compound, symmetry, method, result
RbMgAs3O6, R3, LDA, "volume of the conventional unit cell (hexagonal axes, 33 atoms) 573.4 Å³; volume per atom 17.37 Å³"
TaNTe, P4/nmm, r2SCAN+D3(BJ), cell volume 111.9 Å³; number of formula units Z 2